C35H24Cu2N2O14 [P-1] / r²SCAN+rVV10 / unit cell volume 827.8 Å³ / number of atoms in the cell 77
RuRh2NiAl4 [P4mm] / PBEsol / cell volume (Z = 1) 102.5 Å³
La4Ni3Pt3Mn2Si8 [C2] / SevenNet-l3i5 (machine-learned potential) / unit cell volume (40 atoms) 686.1 Å³
AlVO4 [Cmcm] / r2SCAN / unit cell volume 258.4 Å³ / number of formula units Z 4
CsRbTe [P4/nmm] / PBE / volume of the conventional unit cell 312.8 Å³ / number of atoms in the cell 6 / volume per atom 52.14 Å³
YAgHg [Pmmm] / r²SCAN+rVV10 / unit cell volume (6 atoms) 134.3 Å³
Ga2AlSbAs2 [Imm2] / RPBE / cell volume V (12 atoms) 318.6 Å³
Ba2CPNIBr [Pm] / PBEsol / unit cell volume (14 atoms) 436.7 Å³ / volume per atom 31.20 Å³
RbHI2 [I4/mcm] / r²SCAN+rVV10 / cell volume 583.0 Å³ / number of formula units Z 4
BaSrZrTiO6 [F-43m] / SevenNet-0 (machine-learned potential) / unit cell volume 553.4 Å³ / number of formula units Z 4
TiTa3B4 [Pmm2] / vdW-DF3-opt2 / unit cell volume 88.06 Å³ / number of atoms in the cell 8
Cd2Mg3SSe4 [R3m] / PBEsol / conventional cell volume (hexagonal axes) 786.0 Å³ / number of formula units Z 3
MgHg3Te4 [P-43m] / HSE06 / volume of the conventional unit cell 279.8 Å³ / number of formula units Z 1 / volume per atom 34.97 Å³
KB6 [Pm-3m] / revTPSS / unit cell volume 74.34 Å³ / number of formula units Z 1
KNa(OH)2 [P21/m] / r2SCAN / unit cell volume 146.8 Å³ / number of formula units Z 2 / volume per atom 12.23 Å³
Pt6SiGe3 [C2/m] / HSE06 / unit cell volume (20 atoms) 314.0 Å³ / volume per atom 15.70 Å³
Ta [Im-3m] / PBEsol / volume of the unit cell 35.22 Å³ / number of atoms in the cell 2
FeVO4 [P3121] / r²SCAN+U / unit cell volume (Z = 3) 294.7 Å³
Ca7Ni4Ge13 [P4/m] / r2SCAN / unit cell volume (Z = 1) 457.7 Å³
ScO2 [I41/amd] / r2SCAN / volume of the conventional unit cell (Z = 4) 166.7 Å³ / volume per atom 13.89 Å³
ilmenite NaSbO3 / r²SCAN+rVV10 / unit cell volume (hexagonal axes, Z = 6) 383.1 Å³
LiFeInF6 [P42nm] / r²SCAN+U / cell volume V (Z = 2) 219.2 Å³
AgCl4 [C2/m] / r²SCAN+rVV10 / cell volume V 540.8 Å³ / number of formula units Z 4
Fe2WN3 [P-6m2] / r2SCAN / cell volume 57.96 Å³ / number of atoms in the cell 6 / volume per atom 9.660 Å³